Computed values

Crystal, Symmetry, Case, Method, Remark, Result
Tl2SiSe3, P-1, electrons in the conduction band, r2SCAN with spin–orbit coupling, -, peak relaxation-time-normalized power factor at 300 K 20 ×10¹⁰ W/(m K² s); peak relaxation-time-normalized power factor at 600 K 39 ×10¹⁰ W/(m K² s); peak relaxation-time-normalized power factor at 900 K 47 ×10¹⁰ W/(m K² s)
Ag2AsPSe4, P1, p-type carriers, r2SCAN with spin–orbit coupling, -, peak relaxation-time-normalized power factor at 300 K 22 ×10¹⁰ W/(m K² s); peak relaxation-time-normalized power factor at 600 K 45 ×10¹⁰ W/(m K² s); peak relaxation-time-normalized power factor at 900 K 58 ×10¹⁰ W/(m K² s)
NaErS2, R-3m, p-type carriers, r2SCAN with spin–orbit coupling, -, maximum PF/τ at 300 K with a Seebeck coefficient of at least 100 μV/K in magnitude 12 ×10¹⁰ W/(m K² s)
YBiO4, I41/a, p-type carriers, r2SCAN with spin–orbit coupling, "The undoped crystal's own electrons and holes change the coefficient by 10 μV/K or more up to 10¹⁸ per cm³ at 900 K, and the second set's often at heavier doping and lower temperature too. Those values hang on the gap, and on giving electrons and holes the same relaxation time. r2SCAN usually makes a gap too narrow. HSE06 gives these bands a gap of 2.52 eV", peak relaxation-time-normalized power factor at 300 K 32 ×10¹⁰ W/(m K² s); peak relaxation-time-normalized power factor at 600 K 37 ×10¹⁰ W/(m K² s); peak relaxation-time-normalized power factor at 900 K 36 ×10¹⁰ W/(m K² s)